DFT results

Compound; Space group; Theory; Result
TaNbPd6; P-6m2; DFT-PBEsol; conventional cell volume (8 atoms) 119.8 Å³
TaOI2F; Immm; r2SCAN+rVV10; conventional cell volume (Z = 2) 264.8 Å³
TaC; Amm2; DFT-PBEsol; conventional cell volume (Z = 2) 45.36 Å³
LaSc(BO3)2; R-3; DFT (r2SCAN); "conventional cell volume (hexagonal axes) 354.6 Å³; number of atoms in the cell 30"
CaPtO3; Cmcm; DFT-PBEsol; "conventional cell volume 226.6 Å³; number of atoms in the cell 20"
Ag4Cu3; I4/mmm; DFT-PBEsol; "conventional cell volume 201.7 Å³; number of formula units Z 2; volume per atom 14.40 Å³"
SrLaCuCoO5; Pmm2; hybrid DFT (HSE06); "conventional cell volume 113.8 Å³; number of atoms in the cell 9"
AgGaAl; F-43m; DFT (r2SCAN); "conventional cell volume (12 atoms) 223.2 Å³; volume per atom 18.60 Å³"
Nb2TiCrN4; P2/m; PET-OMat-S (machine-learned potential); conventional cell volume (8 atoms) 80.80 Å³
Rb3Pt4In3; Cmmm; DFT (r2SCAN); conventional cell volume (Z = 2) 567.4 Å³
CaBiN; Pmmn; DFT-PBEsol; "conventional cell volume 126.7 Å³; number of atoms in the cell 6; volume per atom 21.12 Å³"
PtNiGeSi; P2_1/m; PET-OMat-S (machine-learned potential); "conventional cell volume (8 atoms) 117.2 Å³; volume per atom 14.65 Å³"
Mg2Cd3Te5; I-4m2; r2SCAN+D4; conventional cell volume (20 atoms) 684.7 Å³
Cu4Al3GaSe2Te6; P1; DFT-PBEsol; "conventional cell volume 408.3 Å³; number of formula units Z 1"
K2Hg3Sn2S8; Aea2; r2SCAN+rVV10; "conventional cell volume 1624 Å³; number of atoms in the cell 60"
Y2Lu2O; P4/mmm; DFT-PBEsol; "conventional cell volume 111.3 Å³; number of formula units Z 1; volume per atom 22.25 Å³"